r2SCAN predicts that Cs3RbCd2Pb2 in Pm has a volume of the unit cell (8 atoms) of 374.7 Å³.
r2SCAN+rVV10 gives TiS2I2 in C2/m, #12 a volume of the unit cell (20 atoms) of 577.2 Å³.
r2SCAN gives LiBa2GaP2Se in I-4m2, #119 a volume of the unit cell of 337.7 Å³ and a number of formula units Z of 2.
r2SCAN+SOC predicts that Ga3AlSb3As in Pm has a volume of the unit cell of 219.4 Å³, a number of atoms in the cell of 8 and a volume per atom of 27.43 Å³.